Ba1 Gd2 Ni1 O5 (Immm), for T = 300 K; r²SCAN+U; frequency below which heat is carried (50%) 65 cm-1; frequency below which heat is carried (90%) 274 cm-1
Mn3 O7 Zn1 (R-3), for T = 300 K; r²SCAN+U; frequency below which heat is carried (50%) 82 cm-1; frequency below which heat is carried (90%) 139 cm-1
Ga2 O4 V1 (Imma), for T = 600 K; r²SCAN+U; frequency below which heat is carried (50%) 80 cm-1; frequency below which heat is carried (90%) 212 cm-1
potassium hexafluoropalladate(IV) (K2PdF6) (P-3m1), for T = 300 K; DFT-r2SCAN; frequency below which heat is carried (50%) 54 cm-1; frequency below which heat is carried (90%) 226 cm-1
Ca2 Ga1 Nb1 O6 (P21/c), for T = 300 K; DFT-r2SCAN; frequency below which heat is carried (50%) 88 cm-1; frequency below which heat is carried (90%) 238 cm-1
defect chalcopyrite manganese thiogallate, for T = 600 K; DFT-r2SCAN; frequency below which heat is carried (50%) 48 cm-1; frequency below which heat is carried (90%) 83 cm-1
NaBS2O8 (P2/c), at 300 K; DFT-r2SCAN; frequency below which heat is carried (90%) 637 cm-1
Ca1 Cu2 F8 Sr1 (I-4), for T = 300 K; DFT-r2SCAN; frequency below which heat is carried (50%) 47 cm-1; frequency below which heat is carried (90%) 170 cm-1